Calculated properties

Q: What does r²SCAN give for Ag₂GeInS₄ in I-4, No. 82?
A: The reflectivity (450 nm) is 22 %, the reflectivity (550 nm) is 27 %, the reflectivity (633 nm) is 21 % and the reflectivity (650 nm) is 22 %.

Task: estimate the r²SCAN result for Al₆AuGe₄La₂ in R-3m, No. 166.
Answer: reflectivity (450 nm) 48 %, reflectivity (550 nm) 46 %, reflectivity (633 nm) 47 % and reflectivity (650 nm) 48 %